{"compound": "Bi3Al5O12", "space_group": "Ia-3d", "system": "Bi vacancy, in the growth that favours it most", "method": "r2SCAN with HSE06 band edges", "remark": "further charges may be stable", "formation energy with Fermi level in mid gap [eV]": -0.09}
{"compound": "orthorhombic dicalcium silicide", "space_group": "Pnma", "system": "P substitutional on Si, in the growth that favours it most", "method": "r2SCAN with HSE06 band edges", "remark": "further charges may be stable", "formation energy with Fermi level in mid gap [eV]": 0.05}
{"compound": "Cu2MgSiSe2S2", "space_group": "Fmm2", "system": "Cu vacancy, in the growth that favours it most", "method": "r2SCAN with HSE06 band edges", "formation energy with Fermi level in mid gap [eV]": 0.08}
{"compound": "SrCa3Ge2", "space_group": "Pmc21", "system": "Sr on the Ca site, site 2b at 0.5 0.43 0.04, in the growth that favours it most", "method": "r2SCAN with HSE06 band edges", "formation energy with Fermi level in mid gap [eV]": -0.01}
{"compound": "silver fluorosulfate", "space_group": "P21", "system": "O on the F site, site 2a at 0.26 0.12 0.53, in the growth that favours it most", "method": "r2SCAN with HSE06 band edges", "remark": "further charges may be stable", "formation energy with Fermi level in mid gap [eV]": -0.24}
{"compound": "BaSrCu2Se2F2", "space_group": "P4mm", "system": "Sr monovacancy, in the growth that favours it most", "method": "r2SCAN with HSE06 band edges", "remark": "further charges may be stable", "formation energy with Fermi level in mid gap [eV]": 0.10}
{"compound": "magnesium chloride diammoniate", "space_group": "C2/m", "system": "Li substitutional on Mg, in equilibrium with the phases into which the crystal would decompose", "method": "r2SCAN+rVV10 with HSE06 band edges", "remark": "The perfect crystal gains by a distortion that a defect or a carrier set off in another calculation, so it is probably unstable at 0 K, and these numbers are for the undistorted form", "formation energy with Fermi level in mid gap [eV]": 1.28}
{"compound": "TbErAg2Se4", "space_group": "Cmm2", "system": "Zr substitutional on Er, in the growth that favours it most", "method": "r2SCAN with HSE06 band edges", "remark": "further charges may be stable", "formation energy with Fermi level in mid gap [eV]": 0.92}